* lithium lanthanum titanium oxide LiLa3Ti2O9 in P21/c: r2SCANh, of the electrons alone, at long wavelengths optical birefringence 0.014, n 2.189
* calcium magnesium manganese oxide CaMgMn2O4 in R-3m: HSE06, on the structure from r2SCAN, of the electrons alone, at long wavelengths optical birefringence 0.015, n 1.955